First-principles data

Calculations on Pr on Ge's site in Ge2TeSe in Pm (site 1a at 0 0 0) with DFT-HSE06 (remark: further charges may be stable; 4f levels left out) yield a trap level E_t − E_v (0/+) of 0.20 eV and a donor ionization energy (0/+) of 0.00 eV.
Calculations on BaAg₂SnSe₃Te in P1, No. 1 with DFT-r2SCAN yield an atomic volume of 30.1 Å3/atom.
With r2SCAN+U, we obtain for MnPaNpO₆ in C2/c, No. 15 a magnetic moment per atom of 0.78 μB/atom.
Calculations on C₁₂H₁₄O₁₀ in P-1, No. 2 with r2SCAN+rVV10 yield a theoretical band gap of 3.28 eV.
Calculations on Hf₂TaPt₉ in P4/mmm, No. 123 with DFT-r2SCAN yield a formation enthalpy of -0.95 eV per atom.
Calculations on BaLaAuTe₂Se in Cmcm, No. 63 with DFT-HSE06 yield a theoretical band gap of 1.48 eV.
Calculations on ordered MgPtAl₀.₅Ga₀.₅ in P-6m2, No. 187 ((1+1) SL) with PET-OMat-S (machine-learned potential) yield an incompressibility of 110 GPa.
Calculations on HfSnS₃ in Cmc2₁, No. 36 with G0W0@r2SCAN (with r2SCAN's spin-orbit coupling added) yield a theoretical minimum direct band gap (G0W0+SOC) of 2.10 eV and a theoretical G₀W₀+SOC gap difference E_g(direct) − E_g(fundamental) of 0.08 eV.
With r2SCAN + spin-orbit coupling, we obtain for electrons in TmRh3C in Pm-3m (remark: The undoped crystal's own electrons and holes change the coefficient by 10 μV/K or more up to 10²¹ per cm³ at 300 K, up to 10²¹ at 600 K and up to 10²¹ at 900 K, and the second set's often at heavier doping and lower temperature too. Those values, of which some even have their sign reversed, hang on the overlap, and on giving electrons and holes the same relaxation time. r2SCAN can close a real gap. In the DFT code and without spin-orbit coupling, HSE06 gives these bands no gap) a Seebeck coefficient S at T = 300 K and doping concentration 1e+18 cm⁻³ of -11 μV K⁻¹, a Seebeck coefficient S at T = 300 K and doping concentration 1e+19 cm⁻³ of -11 μV K⁻¹, a Seebeck coefficient S at T = 300 K and doping concentration 1e+20 cm⁻³ of -12 μV K⁻¹ and a Seebeck coefficient S at T = 300 K and doping concentration 1e+21 cm⁻³ of -14 μV K⁻¹.
With DFT-r2SCAN, we obtain for LaYGe in I4/mmm, No. 139 a formation enthalpy of -0.77 eV per atom.
With DFT-HSE06, we obtain for Ce₈BiTh₃O₂₄ in P3m1, No. 156 a theoretical band gap of 1.03 eV.
With DFT-r2SCAN, we obtain for a random alloy of Ni0.733Fe0.267Al in Pm-3m a mean Ni–Al NN distance of 2.49 angstrom and a mean Fe–Al NN distance of 2.48 angstrom.